Computed values

Within r²SCAN, MnPt2Ga2 (Pmmn) is found to have a 3d orbital population per Mn atom (occupied states) of 5.5, a normalized first moment of the occupied Mn 3d projected density of states about E$_F$ of -3.27 eV, a 5d orbital population per Pt atom (occupied states) of 9.0, a normalized first moment of the occupied Pt 5d projected density of states about E$_F$ of -4.03 eV, a 4s orbital population per Ga atom (occupied states) of 1.2 and a normalized first moment of the occupied Ga 4s projected density of states about E$_F$ of -6.99 eV. Sc12Cu6Ga (Im-3) was studied in r²SCAN, where its 4p orbital population per Ga atom (occupied states) equals 3.1 and its normalized first moment of the occupied Ga 4p projected density of states about E$_F$ equals -2.04 eV. LiPbYCl6 (P-31c) was studied in r2SCAN+rVV10, where its 6s orbital population per Pb atom (occupied states) equals 2.0, its normalized first moment of the occupied Pb 6s projected density of states about the VBM equals -5.84 eV, its 6p orbital population per Pb atom (occupied states) equals 1.2, its 4d orbital population per Y atom (occupied states) equals 1.6, its 3p orbital population per Cl atom (occupied states) equals 5.5 and its normalized first moment of the occupied Cl 3p projected density of states about the VBM equals -1.81 eV. Within r2SCAN+rVV10, triclinic CuPdS$_6$ (No. 2) is found to have a 3d orbital population per Cu atom (occupied states) of 9.6, a normalized first moment of the occupied Cu 3d projected density of states about E$_F$ of -3.04 eV, a 4d orbital population per Pd atom (occupied states) of 8.9, a normalized first moment of the occupied Pd 4d projected density of states about E$_F$ of -3.21 eV, a 3p orbital population per S atom (occupied states) of 4.3 and a normalized first moment of the occupied S 3p projected density of states about E$_F$ of -4.15 eV.